First-principles data

Compound, Symmetry, System, Functional, Remark, Result
SrMgTe2, R-3m, -, DFT-LDA, -, electron effective mass 0.28 m_e
Pd5InAs, P4/mmm, -, r2SCAN meta-GGA, -, interband ε2 (3 eV) 10; interband ε2 (5 eV) 5.3
CaCu2Zn3, P6/mmm, -, r2SCAN meta-GGA, -, shear modulus 39.5 GPa; Young's modulus 103 GPa; Poisson ratio 0.30; density 6.26 g/cm³; hydrostatic bulk modulus 84.2 GPa; universal anisotropy index 0.06
MgY2ScO, P4/mmm, -, DFT (PBEsol), without LO-TO splitting, highest zone-center phonon 412 cm-1
Zn2MnAl3S8, R-3m, -, r2SCAN meta-GGA, -, plasma frequency 1.19 eV; rms Fermi velocity 2.48 ×10⁵ m/s; resistivity times mean free path 96.7 ×10⁻¹⁶ Ω m²; lowest plasma frequency 1.05 eV; highest plasma frequency 1.42 eV; resistivity times mean free path along best axis 68.4 ×10⁻¹⁶ Ω m²
Ta3WMo2, P4/mmm, -, r2SCAN meta-GGA, -, formation energy -0.17 eV/atom
FrRbTiCl6, F-43m, -, PET-MAD-S 1.6 (machine-learned potential), -, lowest optical phonon at the zone centre (negative if imaginary) 51.07 cm⁻¹
Eu(TeO3)Br, Pnma, -, r2SCAN meta-GGA, -, formation energy -1.94 eV/atom
Cu2ZnSiS4, Pc, -, r2SCAN meta-GGA, -, binding energy of a hydrogen-like donor 44.5 meV; orbital radius of a hydrogen-like donor 18.5 Å; static permittivity that screens a point charge 8.7
LaY3O6, Ia-3, magnesium interstitial defect (Mg_i), "r²SCAN, against HSE06's band edges", -, "defect's deepest level, from the nearer band edge 1.21 eV"
Cs3UF6, C2/m, -, r²SCAN+U, -, nearest neighbours (U–F) 2.33 Å; nearest neighbours (Cs–F) 2.91 Å
SiB3, Imma, -, r2SCAN meta-GGA, -, formation energy -0.04 eV/atom